- Sn2Bi2STe4 (space group P-3m1): r2SCAN+rVV10 cell volume V 285.8 Å³, number of formula units Z 1
- Hf3CN2 (space group P-3m1): PBEsol+SOC cell volume V 70.10 Å³, number of atoms in the cell 6
- ZnInAlO4 (space group Cmcm): r2SCANh cell volume V 319.8 Å³, number of atoms in the cell 28
- cubic perovskite BaMoO3 (space group Pm-3m): SevenNet-0 (machine-learned potential) cell volume V (Z = 1) 71.67 Å³
- L12 TiPt3: MACE-MPA-0 (machine-learned potential) cell volume V 61.31 Å³, number of formula units Z 1
- GaAlBi (space group P21/m): r²SCAN cell volume V 140.3 Å³, number of formula units Z 2
- SrPbTe2 (space group P-31m): SevenNet-l3i5 (machine-learned potential) cell volume V 447.6 Å³, number of formula units Z 3
- Cu9Al (space group Amm2): r²SCAN cell volume V 1644 Å³, number of atoms in the cell 140, volume per atom 11.74 Å³